Simulation summary

r²SCAN+rVV10 run on TlS [R-3m, no. 166] finished: crystal density = 7.94 g/cm³, signed distance to the hull of all other phases (positive above) = 3 meV per atom, cohesive energy of the solid = 3.04 eV/atom, D(EF) = 0.07 per eV per atom [measured: TlS (tetragonal, I4/mcm): density 7.62 g/cm³]
DFT (r2SCAN) run on Li2Hg3Cd6S9 [P1, no. 1] finished: crystal density = 5.39 g/cm³, signed distance to the hull of all other phases (positive above) = 25 meV per atom, cohesive energy of the solid = 2.61 eV/atom